Calculated properties

HSE06 run on molybdenum triboride (R3̄m, rhombohedral) (remark: doubtful: it includes the strain energy of another functional's geometry) finished: ΔEf = -0.31 eV per atom